Computed values

PBEsol, at the ground state's structure predicts that LaY(BO3)2 (Pmn21) has an estimated EC − E_5d(Ce³⁺) of 0.78 eV.
r2SCAN+U, at the ground state's structure predicts that CaAl2SiO6 (C2) has an estimated EC − E_5d(Ce³⁺) of 1.05 eV.
r2SCAN+U, at the ground state's structure gives lanthanum beryllate (C2/c) an estimated EC − E_5d(Ce³⁺) of 0.32 eV.
PBEsol, at the ground state's structure gives lanthanum oxybromide (I4/mmm) an estimated EC − E_5d(Ce³⁺) of 0.48 eV.